Calculated properties

We ran PET-OMat-S (machine-learned potential) on IrAuSe2 [R-3m, #166] and found that its lowest ω_opt(Γ) (< 0 if imaginary) is 63.57 cm^-1.

We ran GGA-PBEsol on ScPd3B [Pm-3m] (on the lattice of LaPd3B) and found that its near-Fermi-level density of states (DOS, window half-width ≈ 0.2 eV) is 0.779 states/eV per atom, its Hill-averaged shear modulus GH is 11.47 GPa, its polycrystalline Young's modulus (Hill) is 33.03 GPa, its second-order elastic constant C11 is 159.0 GPa, its second-order elastic constant C12 is 57.80 GPa and its second-order elastic constant C44 is 1.20 GPa.

When WO2Cl2 [Cc, #9] is calculated with r2SCAN+D4, the atomic volume is 20.9 Å3/atom.

We ran r²SCAN on CaGeSeO6 [P312] and found that its elastic stiffness C11 is 309 GPa, its elastic stiffness C12 is 123 GPa, its elastic stiffness C13 is 58.9 GPa, its elastic stiffness C33 is 153 GPa, its elastic stiffness C44 is 52.6 GPa and its elastic stiffness C15 is -20.9 GPa.

When Ti2Sn3C5 [P3m1] is calculated with r2SCAN-L, the harmonic mean of the directional hole effective masses is 0.443 m0.

When NiMg4La [P-62m, #189] is calculated with r²SCAN, the density ρ is 3.60 g cm⁻³, the energy above the convex hull of competing phases is 38 meV atom⁻¹, the cohesion energy is 2.69 eV/atom and the total density of states (TDOS) at EF is 0.62 per eV per atom.

We ran r²SCAN on BaCl2O6 [Fdd2, #43] and found that its K0 is 32 GPa.

We ran r²SCAN on KInZrF6 [P-31c] and found that its heat of formation is -3.32 eV/atom.

We ran r2SCAN+U on WZrCa2O6 [P2_1/c, #14] and found that its mean Bader charge on calcium atoms is 1.60 e, its mean Bader charge on zirconium atoms is 2.62 e, its mean Bader charge on tungsten atoms is 2.49 e and its mean Bader charge on oxygen atoms is -1.39 e.

We ran r2SCAN+rVV10 on C11H12O6 [P-1, #2] and found that its conduction-band effective mass at 5° from [011] is 1.8 m0, its conduction-band effective mass at 22° from [110] is 12 m0 and its conduction-band effective mass at 14° from [1−11] is 17 m0.

We ran r2SCAN shifted to the HSE06 gap on CuBa2LiP2 [P-6m2, #187] and found that its zero-frequency electronic refractive index is 3.00, its high-frequency relative permittivity is 9.00, its index of refraction n for 589 nm light is 4.08, its Δn(λ → ∞) is 0.149, its optical anisotropy Δn (589 nm) is 0.502 and its photon energy hν at the 1 per micron onset of direct absorption is 1.66 eV.

We ran r²SCAN on a neutral Ga vacancy in Sc3Ga5O12 [Cm] (Ga-rich) and found that its defect formation energy is 9.18 eV.

When FeBi2NaO6(102) [P2_1, #4] (slab: large) is calculated with the study of adsorption in HSE06 (starting from r2SCAN's structures), the HSE06 adsorption energy of OH is 1.42 eV.

We ran r2SCAN+rVV10 on SnCuSbS4 [P4_122, #91] and found that its theoretical smallest direct gap is 0.72 eV.

We ran r²SCAN on AgPd5Ni4 [P4/mmm, #123] and found that its ε″ (interband, 0.5 eV) is 78, its ε″ (interband, 0.75 eV) is 42, its ε″ (interband, 1 eV) is 33, its ε″ (interband, 1.25 eV) is 32, its ε″ (interband, 1.5 eV) is 25 and its ε″ (interband, 2 eV) is 17.

When Sn3Pb3Se4S2 [P1, #1] is calculated with r2SCAN+rVV10, the heat of formation is -0.52 eV/atom.

When a random alloy of ZnSn0.375Ge0.625P2 [I-42d] is calculated with HSE, the theoretical electronic band gap Eg with SOC included is 1.88 eV, the theoretical smallest direct gap is 1.99 eV and the theoretical bandgap bowing coefficient b is 0.15 eV.

When Ca2Al2O5 [Ima2] is calculated with r²SCAN, the Pugh's ratio B/G is 1.82, the longitudinal wave speed cL is 8.77 km s⁻¹, the shear wave velocity is 4.94 km s⁻¹, the average sound velocity is 5.50 km s⁻¹, the Debye temperature (ΘD) is 730 K and the minimal lattice thermal conductivity (k_min) is 2.1 W/(m·K).

We ran r²SCAN on Ag9In2Bi [P4/mmm] and found that its magnitude of CQ(Bi) is 145 MHz and its maximum bismuth nuclear quadrupole resonance (NQR) frequency is 24.2 MHz.

When MoTa2Ti [Immm, #71] is calculated with r2SCAN+rVV10, the bandwidth of hyperbolic dispersion is 0.00 eV, the chroma √(a*² + b*²) is 5, the L* colour parameter is 77, the a* value is 5, the CIELAB b* is 2 and the minimum plasma energy over polarizations is 4.89 eV.

We ran GGA-PBEsol on SiTe2 [Fd-3m, #227] and found that its lowest ω_opt(Γ) (< 0 if imaginary) is 25.81 cm^-1.

We ran r²SCAN on CuSr2F8 [P-1, #2] and found that its hole mass 28° off [11−1] is 1.4 m0 and its hole mass 3° off [1−1−1] is 22 m0.

When HfCoBr6 [P-31c, #163] is calculated with r2SCAN+U+rVV10, the net magnetization is 0.00 μB/atom.

When NaCa2MoF8 [Cmmm] is calculated with r2SCAN+U, the energy above the hull (EAH) is 40 meV atom⁻¹ and the density ρ is 3.23 g cm⁻³.